rutile HfO2 (space group P42/mnm), S on O's site; r2SCAN with HSE06 band edges (remark: further charges may be stable); zero-phonon line for electron capture in charge state +2: 4.20 eV; structural relaxation energy after a defect of charge +2 captures an electron: 2.87 eV; mean phonon energy ħω for electron capture at q = +2: 48 meV; lower-bound Huang-Rhys factor for capture of an electron by the defect with charge +2: 59.7; classical CC-diagram barrier to nonradiative electron trapping by a defect of charge +2: 0.15 eV; PL peak position for radiative electron capture by the +2 charge state: 1.33 eV
ZrMo2O8 (space group C2/m), interstitial Mo; HSE06; zero-phonon transition energy for hole capture by the q = +4 defect: 2.24 eV; reorganization energy for hole capture by the q = +4 defect: 1.65 eV; average phonon energy ⟨ħω⟩ for hole trapping at a defect of charge +4: 60 meV; lower bound to the Huang-Rhys S factor for hole capture at a centre in charge state +4: 27.3; classical nonradiative hole-trapping barrier (defect charge +4 before capture): 0.05 eV
HP2-SiS2 (space group P21/c), Si on S's site, site 4e at 0.41 0.14 0.58; r2SCAN with HSE06 band edges; zero-phonon line for electron capture in charge state +1: 2.57 eV; structural relaxation energy after a defect of charge +1 captures an electron: 0.61 eV; mean phonon energy ħω for electron capture at q = +1: 35 meV; lower-bound Huang-Rhys factor for capture of an electron by the defect with charge +1: 17.4; classical CC-diagram barrier to nonradiative electron trapping by a defect of charge +1: 1.57 eV; PL peak position for radiative electron capture by the +1 charge state: 1.96 eV
trigonal F6GaHgTl (space group P312), Tl-on-Hg antisite (Tl_Hg); r2SCAN with HSE06 band edges; zero-phonon transition energy for hole capture by the q = 0 defect: 2.01 eV; reorganization energy for hole capture by the q = 0 defect: 1.58 eV; average phonon energy ⟨ħω⟩ for hole trapping at a defect of charge 0: 34 meV; lower bound to the Huang-Rhys S factor for hole capture at a centre in charge state 0: 46.5; classical nonradiative hole-trapping barrier (defect charge 0 before capture): 0.03 eV
rock-salt MgO, B incorporated on the Mg sublattice (B_Mg); DD-RSH-CAM; zero-phonon transition energy for hole capture by the q = 0 defect: 7.20 eV; reorganization energy for hole capture by the q = 0 defect: 2.20 eV; luminescence band maximum for radiative capture of a hole by the defect with charge 0: 5.00 eV; photoluminescence linewidth at 300 K for recombination of a valence-band hole with the defect in charge state 0: 1.08 eV
monoclinic Al2P4Sr3 (space group C2/c), vacancy on the P sublattice (V_P), 8f (0.16, 0.08, 0.58); r2SCAN with HSE06 band edges; zero-phonon transition energy for hole capture by the q = 0 defect: 1.48 eV; reorganization energy for hole capture by the q = 0 defect: 0.42 eV; average phonon energy ⟨ħω⟩ for hole trapping at a defect of charge 0: 29 meV; lower bound to the Huang-Rhys S factor for hole capture at a centre in charge state 0: 14.4; classical nonradiative hole-trapping barrier (defect charge 0 before capture): 0.67 eV; luminescence band maximum for radiative capture of a hole by the defect with charge 0: 1.06 eV
triclinic HO8P2RbZn2 (space group P-1), Li incorporated on the Zn sublattice (Li_Zn), atomic position 2i: 0.31, 0.39, 0.89; r2SCAN with HSE06 band edges (remark: further charges may be stable); zero-phonon line for electron capture in charge state 0: 3.95 eV; structural relaxation energy after a defect of charge 0 captures an electron: 1.46 eV; mean phonon energy ħω for electron capture at q = 0: 82 meV; lower-bound Huang-Rhys factor for capture of an electron by the defect with charge 0: 17.8; classical CC-diagram barrier to nonradiative electron trapping by a defect of charge 0: 1.06 eV; PL peak position for radiative electron capture by the 0 charge state: 2.49 eV
ScSbTe3 (space group Pnma), Te vacancy, site 4c at 0.29 0.25 0.21; r2SCAN+rVV10 with HSE06 band edges (remark: further charges may be stable); zero-phonon line for electron capture in charge state 0: 0.61 eV; structural relaxation energy after a defect of charge 0 captures an electron: 0.24 eV; mean phonon energy ħω for electron capture at q = 0: 12 meV; lower-bound Huang-Rhys factor for capture of an electron by the defect with charge 0: 20.0; classical CC-diagram barrier to nonradiative electron trapping by a defect of charge 0: 0.15 eV; PL peak position for radiative electron capture by the 0 charge state: 0.37 eV
Ag2Cd3P10 (space group R3m), Se on P's site, site 9b at 0.18 0.82 0.24; r2SCAN with HSE06 band edges; zero-phonon transition energy for hole capture by the q = 0 defect: 1.23 eV; reorganization energy for hole capture by the q = 0 defect: 0.28 eV; average phonon energy ⟨ħω⟩ for hole trapping at a defect of charge 0: 23 meV; lower bound to the Huang-Rhys S factor for hole capture at a centre in charge state 0: 12.4; classical nonradiative hole-trapping barrier (defect charge 0 before capture): 0.80 eV; luminescence band maximum for radiative capture of a hole by the defect with charge 0: 0.95 eV
double perovskite LaMgNaO6Te, vacancy on the O sublattice (V_O), 2e site (0.81, 0.25, 0.99); r2SCAN with HSE06 band edges (remark: further charges may be stable; By its imaginary polar vibration the perfect crystal would distort at 0 K, and these numbers are for the undistorted form); zero-phonon transition energy for hole capture by the q = 0 defect: 2.65 eV; reorganization energy for hole capture by the q = 0 defect: 1.37 eV; average phonon energy ⟨ħω⟩ for hole trapping at a defect of charge 0: 53 meV; lower bound to the Huang-Rhys S factor for hole capture at a centre in charge state 0: 25.6; classical nonradiative hole-trapping barrier (defect charge 0 before capture): 0.30 eV; luminescence band maximum for radiative capture of a hole by the defect with charge 0: 1.29 eV
4H-CSi (space group P6_3mc), Ba incorporated on the Si sublattice (Ba_Si), 2a (0, 0, 0); DD-RSH-CAM; zero-phonon line for electron capture in charge state 0: 1.72 eV; structural relaxation energy after a defect of charge 0 captures an electron: 0.38 eV; mean phonon energy ħω for electron capture at q = 0: 72 meV; lower-bound Huang-Rhys factor for capture of an electron by the defect with charge 0: 5.3; classical CC-diagram barrier to nonradiative electron trapping by a defect of charge 0: 1.16 eV; PL peak position for radiative electron capture by the 0 charge state: 1.33 eV
alpha-Ga4GeO8 (space group C2/m), Mg on Ga's site, site 4i at 0.24 0 0.64; r2SCAN with HSE06 band edges (remark: further charges may be stable); zero-phonon line for electron capture in charge state 0: 2.84 eV; structural relaxation energy after a defect of charge 0 captures an electron: 1.17 eV; mean phonon energy ħω for electron capture at q = 0: 60 meV; lower-bound Huang-Rhys factor for capture of an electron by the defect with charge 0: 19.6; classical CC-diagram barrier to nonradiative electron trapping by a defect of charge 0: 0.60 eV; PL peak position for radiative electron capture by the 0 charge state: 1.67 eV
beta-BiNbO4, Sn incorporated on the Bi sublattice (Sn_Bi), atomic position 2i: 0.22, 0.17, 0.13; r2SCAN with HSE06 band edges; zero-phonon transition energy for hole capture by the q = -1 defect: 2.08 eV; reorganization energy for hole capture by the q = -1 defect: 0.90 eV; average phonon energy ⟨ħω⟩ for hole trapping at a defect of charge -1: 55 meV; lower bound to the Huang-Rhys S factor for hole capture at a centre in charge state -1: 16.3; luminescence band maximum for radiative capture of a hole by the defect with charge -1: 1.18 eV
cubic BeCd3S4 (space group P-43m), vacancy on the S sublattice (V_S); r2SCAN with HSE06 band edges; zero-phonon transition energy for hole capture by the q = +1 defect: 1.54 eV; reorganization energy for hole capture by the q = +1 defect: 1.27 eV; average phonon energy ⟨ħω⟩ for hole trapping at a defect of charge +1: 13 meV; lower bound to the Huang-Rhys S factor for hole capture at a centre in charge state +1: 99.6; classical nonradiative hole-trapping barrier (defect charge +1 before capture): 0.01 eV
rhombohedral La6MoO12 (space group R-3), Mo-on-La antisite (Mo_La); r2SCAN with HSE06 band edges (remark: further charges may be stable); zero-phonon transition energy for hole capture by the q = +2 defect: 2.84 eV; reorganization energy for hole capture by the q = +2 defect: 0.87 eV; average phonon energy ⟨ħω⟩ for hole trapping at a defect of charge +2: 72 meV; lower bound to the Huang-Rhys S factor for hole capture at a centre in charge state +2: 12.1; classical nonradiative hole-trapping barrier (defect charge +2 before capture): 1.12 eV; luminescence band maximum for radiative capture of a hole by the defect with charge +2: 1.98 eV
orthorhombic La2O5Zn2 (space group Pnma), N incorporated on the O sublattice (N_O), 4c position, (x, y, z) = (0.4, 0.25, 0.88); r2SCAN with HSE06 band edges (remark: further charges may be stable); zero-phonon line for electron capture in charge state 0: 3.09 eV; structural relaxation energy after a defect of charge 0 captures an electron: 0.74 eV; mean phonon energy ħω for electron capture at q = 0: 51 meV; lower-bound Huang-Rhys factor for capture of an electron by the defect with charge 0: 14.6; classical CC-diagram barrier to nonradiative electron trapping by a defect of charge 0: 1.85 eV; PL peak position for radiative electron capture by the 0 charge state: 2.35 eV